Computed values

Task: estimate the r2SCAN+rVV10 shifted to the HSE06 gap result for Fr2Se3 in Cmc21.
Answer: refractive index at long wavelengths 2.23, electronic permittivity 4.95, refractive index at 589 nm 2.48, birefringence at long wavelengths 0.449, birefringence at 589 nm 0.840 and onset of direct absorption at 1 per μm 1.78 eV

Task: estimate the r2SCAN shifted to the HSE06 gap result for Zr2LaLiN4 in Cmcm.
Answer: refractive index at long wavelengths 2.93, electronic permittivity 8.58, refractive index at 589 nm 3.32, birefringence at long wavelengths 0.220, birefringence at 589 nm 0.708 and onset of direct absorption at 1 per μm 1.58 eV